Within DFT-HSE06, Sb on the Y site (Sb_Y) in monoclinic YMo2SbO9 [C2/c] (atomic position 4e: 0, 0.67, 0.25) is found to have a transition level ε(0/-1) measured from the VBM of 3.76 eV and a transition level ε(0/-1) measured down from the CBM of 0.46 eV.